DFT results

Calculations on Mn5B3 (I4/mcm) with DFT-r2SCAN (remark: metallic, and in good metals electrons carry most of the heat) yield a B/G ratio of 1.15, a longitudinal acoustic velocity of 7.70 km s⁻¹, a transverse acoustic velocity of 4.89 km s⁻¹, a vm of 5.38 km s⁻¹, a Debye characteristic temperature of 766 K and an amorphous limit of the lattice thermal conductivity of 2.2 W m-1 K-1.
With DFT-HSE06, we obtain for RuLiO3 (R-3) a calculated Eg^dir of 2.60 eV.
With rSCAN, we obtain for ScCa2O3 (Immm) an electronic DOS in a window of about ±0.2 eV centered on the Fermi energy of 0.278 states/eV per atom.
Calculations on CrCoCu2O4 (P-3m1) with r2SCAN+U shifted to the HSE06 gap yield an index of refraction at 589 nm for light polarized perpendicular to the c-axis of 2.92 and a RI at 589 nm (along c) of 2.66.
With DFT (LDA), we obtain for FeNbF6 (Fm-3m) (+1% biaxial strain in the (001) plane) an electronic DOS in a window of about ±0.2 eV centered on the Fermi energy of 0.564 states/eV per atom, a spin polarization near the Fermi level of -99.99 %, a largest on-site spin moment of 3.533 Bohr magnetons, an energy relative to the unstrained structure of 2.484 meV per atom and an average of the two in-plane principal stresses (tension taken as positive) of 2.571 GPa.
Calculations on electrons in LiSrBS3 (Pnma) with r2SCAN + spin-orbit coupling yield a thermopower at 600 K for a doping level of 1e+18 cm⁻³ of -616 μV/K, a thermopower at 600 K for a doping level of 1e+19 cm⁻³ of -418 μV/K, a thermopower at 600 K for a doping level of 1e+20 cm⁻³ of -230 μV/K and a thermopower at 600 K for a doping level of 1e+21 cm⁻³ of -92 μV/K.
With DFT-r2SCAN, we obtain for Ti3InGa2 (P4/mmm) an average volume per atom of 16.6 A^3/atom.
Calculations on Sn3Sr5F (I4/mcm) with DFT-r2SCAN yield a d(log moment)/d(log volume) of 0.43 and a bulk modulus of 34.2 GPa.
Calculations on CaCl2(100)/Si(111), lattice match 3 with r2SCAN+rVV10 with HSE06 band edges yield a valence band discontinuity ΔEv (positive if higher in CaCl2) of -4.05 eV and a conduction band discontinuity ΔEc (positive if higher in CaCl2) of 1.88 eV.
With r2SCAN+rVV10, we obtain for AgInSe2 (R3m) (remark: has imaginary modes; may be too low, without LO-TO splitting) a maximum phonon wavenumber of 234 1/cm.
With DFT-r2SCAN, we obtain for Pd6Hf5Mg (Immm) an electronic density of states N(EF) with SO coupling of 0.66 per eV per atom.
Calculations on Hf5Y3N9 (Cm) with DFT-r2SCAN yield a bulk modulus B0 of 198 GPa.